DFT results

* Li5AgO4 [C2/m, No. 12]: r2SCAN unit cell volume 201.1 Å³, number of formula units Z 2
* tr3-CaSi2: PBEsol unit cell volume (hexagonal axes, Z = 3) 197.3 Å³
* BaLa2Rh9 [R-3m, No. 166]: r2SCAN unit cell volume (hexagonal axes) 661.3 Å³, number of atoms in the cell 36
* ZnAs2 [P41212, No. 92]: r²SCAN+rVV10 unit cell volume (Z = 8) 552.0 Å³
* WReO6 [Fm-3m, No. 225]: PBEsol unit cell volume 434.5 Å³, number of atoms in the cell 32, volume per atom 13.58 Å³
* Cs2Rh2NpS6 [C2/m, No. 12]: r²SCAN+rVV10 unit cell volume 551.1 Å³, number of atoms in the cell 22
* MgCd3S2Te2 [Cm]: PET-MAD-S 1.6+D3(BJ) (machine-learned potential) unit cell volume 458.9 Å³, number of atoms in the cell 16, volume per atom 28.68 Å³
* Ba2Ni2I [P-6m2]: r2SCAN unit cell volume 151.9 Å³, number of atoms in the cell 5
* SnMoCl4 [P2/m, No. 10]: LDA (remark: doubtful) unit cell volume 127.1 Å³, number of atoms in the cell 6
* tetragonal MnCuAs [P4/nmm, No. 129]: PBE unit cell volume (6 atoms) 86.82 Å³
* MoZr2TiSi8 [Amm2, No. 38]: PBEsol unit cell volume (Z = 2) 361.6 Å³
* alpha-GaN: PBEsol unit cell volume 45.49 Å³, number of formula units Z 2
* Hg5Ga2Te8 [I-4m2, No. 119]: r²SCAN+rVV10 unit cell volume 993.0 Å³, number of formula units Z 2
* PbCd3Te4 [Cm, No. 8]: PET-OMAD-S (machine-learned potential) unit cell volume (Z = 2) 549.5 Å³
* hexagonal CsCdBr3: PBEsol unit cell volume (Z = 2) 337.2 Å³
* Mg8SiSn3 [Pm-3m]: LDA unit cell volume 286.0 Å³, number of formula units Z 1, volume per atom 23.83 Å³